Computed values

PbPO3F [Cc] by DFT-r2SCAN → volume of the unit cell (Z = 4) 343.0 Å³
AuBaP [P-6m2] by DFT-PBEsol → volume of the unit cell (Z = 3) 222.8 Å³
Cu5In [P-3m1] by DFT-PBEsol → volume of the unit cell 80.61 Å³, number of atoms in the cell 6, volume per atom 13.44 Å³
Zn3CaO4 [P-43m] by PBE+D3(BJ) → volume of the unit cell 105.6 Å³, number of atoms in the cell 8
Cd3Zr [Pm-3m] by LAK → volume of the unit cell (Z = 1) 91.09 Å³
CuY3O5 [P1] by DFT-r2SCAN → volume of the unit cell 268.2 Å³, number of formula units Z 2
V2Rh2Ge9 [Imm2] by DFT-HSE06 → volume of the unit cell 1025 Å³, number of atoms in the cell 52
Pd7V5 [C2/m] by PET-OMat-S (machine-learned potential) → volume of the unit cell 344.8 Å³, number of atoms in the cell 24
Ta2LaSrO3N3 [Pc] by r²SCAN+rVV10 → volume of the unit cell 262.6 Å³, number of atoms in the cell 20
Hf2CSi [Pmmn] by DFT-PBE → volume of the unit cell (Z = 2) 126.3 Å³, volume per atom 15.78 Å³
Al5Cu3NiRh [P4mm] by DFT-PBEsol → volume of the unit cell (Z = 1) 127.1 Å³
SnHgK2Te4 [I-42m] by DFT-r2SCAN → volume of the unit cell (16 atoms) 563.3 Å³